With hybrid DFT (HSE06), we obtain for a F–Li defect pair (F_O–Li_Be) in wurtzite beryllium oxide (remark: some electrons of F_O(-3) may be the host's own) a binding energy (positive if they attract) (Fermi level at the conduction band's bottom) of -1.58 eV.
With hybrid DFT (HSE06), we obtain for Ga6LiSi in R-3m, rhombohedral a calculated least direct gap of 0.93 eV.